DFT results

Formula, Symmetry, Functional, Shortest Ir–O distance [Å], Shortest Rh–O distance [Å], Shortest In–O distance [Å]
InIrO6Rh, No. 163, DFT (r2SCAN), 1.95, 1.99, 2.18